Calculated properties

Task: estimate the r2SCAN+DMFT at 600 K with a fixed double counting result for MnFeCo (space group P3̄m1) (double counting: fixed, kelvin: 600).
Answer: magnetic ions' share of the states at the poorer edge of the gap by DMFT, taken as 0 if there is no gap or a wide band sets it 0.00 %

Task: estimate the hybrid DFT (HSE06) result for Na₃LaU₂S₆ (space group C2/m).
Answer: calculated band gap 0.58 eV

Q: What does DFT (r2SCAN) give for Hf₂Zn₃Al (space group P6₃/mmc)?
A: The colour CIELAB (L*) is 77, the colour CIELAB (a*) is -1, the colour CIELAB (b*) is 4 and the colour CIELAB (C*) is 4.

Task: estimate the DFT (r2SCAN) result for K4Au7Ge2 (space group R-3m) (remark: metallic, and in good metals electrons carry most of the heat).
Answer: bulk over shear modulus 3.60, longitudinal sound speed 2.81 km/s, transverse sound speed 1.26 km/s, mean sound speed 1.43 km/s, Debye temperature 143 K and minimum lattice thermal conductivity 0.33 W/(m K)

Task: estimate the DFT-PBEsol result for Ga₄Sn₂TeS (space group I4̄).
Answer: transverse speed of sound in a polycrystal 2.162 km/s and elastic Debye temperature 238.8 K

Task: estimate the DFT-PBEsol result for La₆HfSc₂ (space group Immm).
Answer: density of states within about 0.4 eV of the Fermi level 1.484 states/eV per atom and energy of mixing from La2Sc and La2Hf in the Immm structure 1.701 meV/atom

Q: What does r2SCAN+rVV10 with HSE06 band edges give for BaZrN₂(001) on GaAs(110), lattice match 2?
A: The valence offset (film less substrate) is 0.792 eV and the conduction offset (film less substrate) is 1.47 eV.

Q: What does r2SCAN with spin–orbit coupling give for NbFeRuPt (space group Pmmm)?
A: The orbital moments (spins along a, Nb) is -0.009 μB and the orbital moments (spins along a, Pt) is 0.006 μB.

Task: estimate the DFT (r2SCAN) result for Hf₂ZrSe (space group Cmcm).
Answer: mean interband ε2 from 800 to 2500 nm 37

Task: estimate the DFT (r2SCAN) result for Rb2GdDyO4 (space group P-3m1).
Answer: electron effective mass 0.74 m_e

Task: estimate the DFT (r2SCAN) result for CdSiAsP (space group I2₁2₁2₁).
Answer: electrons per atom (filled shells, Cd 4d) 10, band centre from the valence band top (filled shells, Cd 4d) -8.40 eV, electrons per atom (filled shells, Si 3p) 2.4, electrons per atom (filled shells, As 4s) 1.6, band centre from the valence band top (filled shells, As 4s) -10.76 eV and electrons per atom (filled shells, As 4p) 4.0

Task: estimate the DFT (r2SCAN) result for Na3Rh2US6 (space group C2/m).
Answer: states at Fermi level with spin-orbit coupling 0.08 per eV per atom

Q: What does r2SCAN with HSE06 band edges give for Dy incorporated on the Sr sublattice (Dy(Sr)) in Sr₇Zr(BO₃)₆ (space group R3̄) (site 3a at 0 0 0) (remark: further charges may be stable; 4f levels left out)?
A: The transition level above valence band (+1/0) is 4.43 eV and the transition level below conduction band (+1/0) is 1.43 eV.

Q: What does DFT (r2SCAN) give for GeV₂S₄ (space group C2/m)?
A: The largest spin moment within a sphere is 1.64 μB.

Q: What does DFT (r2SCAN) give for Nb₂V₂W₃ (space group C2/m)?
A: The nearest neighbours (V–V) is 2.63 Å, the nearest neighbours (Nb–W) is 2.69 Å, the nearest neighbours (V–W) is 2.69 Å and the nearest neighbours (W–W) is 2.73 Å.

Q: What does hybrid DFT (HSE06) give for Rb₂PdTe₃O₁₂ (space group R3̄m)?
A: The calculated least direct gap is 3.00 eV, the calculated band gap with spin-orbit coupling is 2.93 eV and the calculated least direct gap with spin-orbit coupling is 3.00 eV.